When NbWMoMn in Imm2, orthorhombic is calculated with PBEsol+DMFT, the coefficient of the T-linear term in the electronic heat capacity is 4.316 mJ/(mol K²). When D019 MoRh₃ is calculated with PBEsol+DMFT, the coefficient of the T-linear term in the electronic heat capacity is 9.276 mJ/(mol K²). When Mo₄Au₃O₁₂ in Im3̄, cubic (in the Mo₄Cu₃O₁₂ lattice) is calculated with PBEsol+DMFT, the coefficient of the T-linear term in the electronic heat capacity is 19.72 mJ/(mol K²). We ran PBEsol+DMFT on Ta₂Cr in I4/mmm, tetragonal (-0.5% [110] uniaxial strain) and found that its coefficient of the T-linear term in the electronic heat capacity is 9.825 mJ/(mol K²).